First-principles data

At the r2SCAN+rVV10 level, CaBi2O4 in C2/m shows a conventional cell volume (14 atoms) of 236.6 Å³ and a volume per atom of 16.90 Å³. According to DFT (r2SCAN), AlHf$_3$C in Cmcm, No. 63 has a cell volume of 345.8 Å³ and a number of formula units Z of 4. At the DFT (r2SCAN) level, Ga$_6$AuAg$_2$Li$_3$O$_{12}$ in P$\bar{3}$1m, No. 162 shows a cell volume of 248.9 Å³ and a number of atoms in the cell of 24. According to MACE-MPA-0 (machine-learned potential), TaTiO$_4$ in P$\bar{4}$m2, No. 115 has a cell volume of 63.22 Å³, a number of formula units Z of 1 and a volume per atom of 10.54 Å³. At the BEEF-vdW level, Al$_4$MgSr in Cmmm, No. 65 shows a volume of the unit cell (12 atoms) of 269.7 Å³. At the LDA+U level, TiO$_2$ (anatase) shows a unit-cell volume of 136.4 Å³ and a number of atoms in the cell of 12. At the r2SCAN+SOC level, CsCu2Cl2I in P21/m shows a volume of the unit cell of 348.3 Å³, a number of formula units Z of 2 and a volume per atom of 29.02 Å³. According to PET-MAD-S 1.6 (machine-learned potential), Ga$_2$SbN$_2$As in P3m1, No. 156 has a volume of the conventional unit cell of 103.9 Å³ and a number of atoms in the cell of 6. At the DFT (r2SCAN) level, MoTiN$_2$ in Pmmn, No. 59 shows a conventional cell volume (8 atoms) of 77.28 Å³. According to DFT (PBEsol), Cs2CuSbF6 in P4/mmm has a volume of the unit cell of 193.4 Å³ and a number of formula units Z of 1. At the DFT (PBE) level, Sr$_5$Sb$_3$O$_{12}$ in P$\bar{1}$, No. 2 shows a volume of the conventional unit cell of 296.2 Å³ and a number of formula units Z of 1. At the vdW-DF3-opt1 level, AlClI$_2$ in P1, No. 1 shows a unit cell volume of 250.8 Å³, a number of atoms in the cell of 8 and a volume per atom of 31.35 Å³. According to DFT (PBEsol), layered CoLiO2 in R-3m has a volume of the conventional unit cell (hexagonal axes, Z = 3) of 94.70 Å³. At the PET-MAD-S 1.6 (machine-learned potential) level, PbZnSSe in R-3m shows a volume of the unit cell (hexagonal axes) of 535.5 Å³ and a number of formula units Z of 6. At the LAK level, Mo$_2$AsP in Imm2, No. 44 shows a unit cell volume of 125.8 Å³ and a number of formula units Z of 2. According to DFT (r2SCAN), Ga6Te7I4 in Imm2 has a cell volume (34 atoms) of 1567 Å³ and a volume per atom of 46.08 Å³.